Task: estimate the r2SCAN meta-GGA result for ScZrCoIr (F-43m).
Answer: mean Bader charge on scandium atoms 1.58 e, mean Bader charge on zirconium atoms 1.59 e, mean Bader charge on cobalt atoms -0.78 e and mean Bader charge on iridium atoms -2.38 e

Task: estimate the r2SCAN meta-GGA result for Pd2Pt4Cu (C2/m).
Answer: mean Bader charge on palladium atoms 0.05 e, mean Bader charge on platinum atoms -0.12 e and mean Bader charge on copper atoms 0.40 e

Q: What does r2SCAN+rVV10 give for C6H3OP (Pnma)?
A: The mean Bader charge on carbon atoms is -0.48 e, the mean Bader charge on phosphorus atoms is 3.53 e and the mean Bader charge on oxygen atoms is -1.50 e.

Task: estimate the r2SCAN+U result for ZnMnSnO4 (Imma).
Answer: mean Bader charge on zinc atoms 1.34 e, mean Bader charge on manganese atoms 1.52 e, mean Bader charge on tin atoms 2.50 e and mean Bader charge on oxygen atoms -1.34 e

Q: What does r2SCAN meta-GGA give for RhPTe (Pca21)?
A: The mean Bader charge on rhodium atoms is -0.06 e, the mean Bader charge on phosphorus atoms is -0.09 e and the mean Bader charge on tellurium atoms is 0.15 e.

Q: What does r2SCAN meta-GGA give for Ca3ScSe4 (Cmmm)?
A: The mean Bader charge on calcium atoms is 1.46 e, the mean Bader charge on scandium atoms is 1.68 e and the mean Bader charge on selenium atoms is -1.51 e.

Task: estimate the r2SCAN meta-GGA result for NbMnNiPt (Pmmm).
Answer: mean Bader charge on niobium atoms 1.17 e, mean Bader charge on manganese atoms 0.45 e, mean Bader charge on nickel atoms -0.29 e and mean Bader charge on platinum atoms -1.32 e

Task: estimate the r2SCAN meta-GGA result for RuRhAl2 (P4/mmm).
Answer: mean Bader charge on ruthenium atoms -2.16 e, mean Bader charge on rhodium atoms -2.00 e and mean Bader charge on aluminum atoms 2.08 e